Simulation summary

HSE06 with spin-orbit coupling predicts that AgHgAl₂SbTe₃ (Pmm2, No. 25) has a bandgap calculated using HSE06 with SOC of 0.65 eV, a valence-band-edge spin splitting calculated with HSE06 of 4 meV, a linear spin-splitting coefficient at the valence band maximum (HSE06) of 0.51 eV Å, a Rashba contribution to the spin texture at the valence band edge (HSE06) of 71 %, a single-axis spin fraction at the valence band edge in HSE06 of 95 % and a HSE06-calculated overall uniaxial share of spin polarisation at the valence band edge of 95 %.
DFT-HSE06 gives CePS₄ (I4₁/acd, No. 142) a calculated smallest direct band-gap energy Eg,dir of 3.48 eV.
DFT-HSE06 predicts that La₄PrN₅ (Immm, No. 71) (remark: 4f levels left out) has a calculated band gap Eg of 0.77 eV.
r2SCAN+rVV10 with HSE06 band edges predicts that S vacancy in Ac3Si2S8I (C2/c) (site 8f at 0.22 0.43 0.41) (remark: further charges may be stable) has a ZPL (e⁻ capture at q = +2) of 2.29 eV, an E_rel (e⁻ capture at q = +2) of 1.36 eV, a mean phonon energy ħω for electron capture at q = +2 of 10 meV, a lower limit on the Huang–Rhys factor for electron capture by a center of charge +2 of 141.7, a classical barrier for nonradiative electron capture in the +2 charge state of 0.16 eV and a luminescence band maximum for radiative capture of an electron by the defect with charge +2 of 0.93 eV.
DFT-r2SCAN gives NbV₅Ru₄ (P4/mmm, No. 123) a net magnetization of 0.00 Bohr magnetons per atom.
DFT-r2SCAN predicts that Pd₃Pt₃Al₂ (Pmmm, No. 47) has a density of states at the Fermi energy including spin-orbit interaction of 0.74 per eV per atom.
DFT-r2SCAN gives Hf₂Ni₅Ir (Pbam, No. 55) a plasma energy of 3.07 eV, a Fermi-surface rms average of vF of 2.97 ×10⁵ m/s, a ρλ of 19.3 ×10⁻¹⁶ Ω m², a ħω_p,min of 2.75 eV, a largest principal plasma frequency of 3.31 eV and a figure of merit ρλ along the optimal transport axis of 16.2 ×10⁻¹⁶ Ω m².
HSE06 fit to orders gives SrAg2MnV2O8 (C2/c) (transition: Curie) a mean-field TC from exchange constants fitted to HSE06 energies of magnetic configurations of 2 K, a θCW (HSE06, fit to magnetic configurations) of 2 K and a HSE06 spin-wave bandwidth from exchange constants fitted to magnetic orderings of 0.000 meV.